Calculated properties

optB88-vdW gives SrCa2S3 in P-3m1 a conventional cell volume of 147.7 Å³ and a number of formula units Z of 1.
r2SCAN predicts that ZrCu2Ga in P4/mmm has a unit cell volume (4 atoms) of 61.71 Å³.
rMS-RPBEl gives La2Bi in I4/mmm a unit cell volume (Z = 4) of 408.3 Å³.
HSE06 gives NaNbO3 in Pm-3m a unit cell volume of 60.81 Å³ and a number of formula units Z of 1.
PET-OMat-S (machine-learned potential) predicts that ordered RbAuSe0.5S0.5 in Amm2 has a unit cell volume of 411.5 Å³, a number of atoms in the cell of 12 and a volume per atom of 34.29 Å³.
HSE06 gives Ba4NF5 in P2/m a cell volume (Z = 1) of 213.2 Å³ and a volume per atom of 21.32 Å³.
PBE predicts that CoPtPdNi in Cmmm has a unit-cell volume of 215.0 Å³, a number of atoms in the cell of 16 and a volume per atom of 13.44 Å³.
HSE06 predicts that Cs2Y2S3Te in P3m1 has a volume of the unit cell of 250.4 Å³ and a number of atoms in the cell of 8.
r2SCAN predicts that Cr2WHfN4 in P3m1 (remark: doubtful) has a cell volume (Z = 2) of 152.7 Å³.
optB88-vdW predicts that HfTaNi4Si4 in Cmmm has a conventional cell volume (Z = 2) of 266.4 Å³ and a volume per atom of 13.32 Å³.
rev-vdW-DF2 predicts that Mo3S2Te4 in P3m1 has a unit-cell volume of 203.1 Å³ and a number of atoms in the cell of 9.
LDA gives PtTe2 in P-3m1 a conventional cell volume (3 atoms) of 72.34 Å³ and a volume per atom of 24.11 Å³.